Computed values

* Co(ClO4)2 (cobalt(II) perchlorate) in #148: r2SCAN+rVV10 barrier height for layer gliding 6.25 meV Å⁻², sliding barrier ΔE_slide (larger value if there are two inequivalent gaps) 6.25 meV Å⁻²
* InGaS3 in #158: r2SCAN+rVV10 barrier height for layer gliding 0.46 meV Å⁻²
* Nb2Te in P4/nmm: r2SCAN+D4 barrier height for layer gliding 4.97 meV Å⁻², sliding barrier ΔE_slide (larger value if there are two inequivalent gaps) 4.97 meV Å⁻²
* CaAu(BF4)F6 in #148: r2SCAN+rVV10 barrier height for layer gliding 1.17 meV Å⁻², sliding barrier ΔE_slide (larger value if there are two inequivalent gaps) 1.17 meV Å⁻²
* 1T-titanium ditelluride: r2SCAN+rVV10 barrier height for layer gliding 3.35 meV Å⁻², sliding barrier ΔE_slide (larger value if there are two inequivalent gaps) 3.35 meV Å⁻²
* Bi2SeS2 in #166: rev-vdW-DF2 barrier height for layer gliding 2.96 meV Å⁻², sliding barrier ΔE_slide (larger value if there are two inequivalent gaps) 2.96 meV Å⁻²
* K2Ca7 in P-3m1: r2SCAN+rVV10 barrier height for layer gliding 0.19 meV Å⁻², sliding barrier ΔE_slide (larger value if there are two inequivalent gaps) 0.19 meV Å⁻²
* As2O3 in Cc: r2SCAN+D3 barrier height for layer gliding 2.39 meV Å⁻², sliding barrier ΔE_slide (larger value if there are two inequivalent gaps) 2.39 meV Å⁻²